Calculations on LiBiCu2Fe4O12 (space group Immm) with DFT-r2SCAN yield a unit-cell volume (Z = 2) of 387.2 Å³.
With DFT (LDA), we obtain for lead diselenide (space group I4/mcm) a volume of the unit cell (Z = 4) of 305.8 Å³.
With DFT-r2SCAN, we obtain for ZrTaSi2AsSe (space group P4/nmm) a conventional cell volume of 213.6 Å³ and a number of formula units Z of 2.
Calculations on CaMgZnSi2 (space group I-4m2) with DFT-r2SCAN yield a unit-cell volume (10 atoms) of 194.9 Å³.
With DFT-r2SCAN, we obtain for Ti2CrZn (space group P4/mmm) a conventional cell volume of 58.49 Å³, a number of formula units Z of 1 and a volume per atom of 14.62 Å³.
With PET-OMat-S (machine-learned potential), we obtain for RbMg4P2Bi (space group P4/mmm) a unit-cell volume of 224.2 Å³ and a number of atoms in the cell of 8.
Calculations on tetraarsenic trisulfide (space group R-3m) with r²SCAN+D3(BJ) yield a conventional cell volume (hexagonal axes, 42 atoms) of 881.9 Å³.
Calculations on Ir3Ru2 (space group I4/mmm) with DFT-r2SCAN yield a volume of the conventional unit cell (10 atoms) of 139.9 Å³.